Simulation summary

When In4GaAlP6 (P3m1) is calculated with MN15, the theoretical direct band gap is 2.954 eV.
We ran r2SCAN+rVV10 on NaC3H2O3N3·H2O (P-1, no. 2) and found that its modulus of elasticity in shear is 13.4 GPa, its modulus of elasticity in tension is 35.1 GPa, its Poisson's ratio ν is 0.31, its mass density is 1.98 g/cm³, its bulk modulus is 23.1 GPa and its A_U is 6.2.
When Ca 2p3/2 core-level photoemission in calcio-olivine (Ca2SiO4) is calculated with HSE06 hybrid DFT, the core-level binding energy referenced to the VBM is 342.69 eV.
We ran r2SCAN with HSE06 band edges on the Mg_{Al} defect in grossular garnet Ca3Al2Si3O12 (in the growth environment that most promotes this defect) (remark: further charges may be stable) and found that its formation energy for E_F in the middle of the band gap is -0.51 eV.
We ran r2SCAN+rVV10 on TlHCl2 (I4/mcm, no. 140) and found that its average QTAIM atomic volume of Tl is 29.5 Å³, its average QTAIM atomic volume of H is 2.8 Å³ and its average QTAIM atomic volume of Cl is 31.2 Å³.
We ran r2SCAN+rVV10 on C4H18B12 (C2/c, no. 15) and found that its single-crystal elastic constant C11 is 23.1 GPa, its single-crystal elastic constant C12 is 1.7 GPa, its single-crystal elastic constant C13 is 7.0 GPa, its single-crystal elastic constant C22 is 18.8 GPa, its single-crystal elastic constant C23 is 2.2 GPa and its single-crystal elastic constant C33 is 17.8 GPa.
When Zr on La's site next to interstitial H in hexagonal La2O3 (P-3m1) is calculated with r2SCAN meta-GGA, the metastable double donor level (2+/+) above E_v is 3.67 eV, the metastable donor level (+/0) above E_v is 1.50 eV, the metastable acceptor level (0/-) above E_v is 4.09 eV and the metastable double acceptor level (-/2-) above E_v is 4.07 eV.
When α-CsSO2F is calculated with HSE06 hybrid DFT, the theoretical bandgap is 6.18 eV.
When Hg5ZnSe3Te3 (P3m1, no. 156) is calculated with DFT (PBEsol), the heat of formation is -0.20 eV atom⁻¹.
We ran r2SCAN+rVV10 on C20H16Br2 (P-1, no. 2) and found that its electron effective mass m* is 1.52 mₑ.
We ran PBEsol+SOC on trigonal BaSi2 (-1.5% equibiaxial strain in (11-20)) (remark: doubtful) and found that its mean Fermi speed is 5.602 10⁵ m/s.
When Ta2Ru3Ga (Cmmm, no. 65) is calculated with r2SCAN meta-GGA, the real dielectric function ε_1(633 nm) is 19 and the imaginary relative permittivity (2nk) at 633 nm is 21.